{"formula": "Sr₃Y₂Sb₄", "sg": "C2/c, monoclinic", "case": "no spin", "xc": "r²SCAN", "mass density [g/cc]": 5.26, "cohesive energy [eV atom⁻¹]": 3.95}
{"formula": "BaPbSSe", "sg": "R3m, rhombohedral", "xc": "PBEsol", "formation energy per atom [eV atom⁻¹]": -1.31}